DFT results

Si5C (space group I-4m2, tetragonal), under biaxial strain of +2.25% in the (001) plane; OFR2; density of states within about 0.2 eV of the Fermi level: 0.035 states/eV per atom; energy relative to the unstrained cell: 10.04 meV/atom; mean in-plane stress, positive in tension: 4.408 GPa
Ca2Pt3AlGe4 (space group P-4m2, tetragonal); LDA; density of states within about 0.4 eV of the Fermi level: 0.414 states/eV per atom
Pm-3m Ti3InN(100) on I4/mmm Bi2O2Te(103); r2SCAN+rVV10; shortest distance across: 1.83 Å; interface dipole: -0.612 eV
La3CuIn3Ge2 (space group P-62m); r²SCAN; colour CIELAB (L*): 80; colour CIELAB (a*): 1; colour CIELAB (b*): 2; colour CIELAB (C*): 2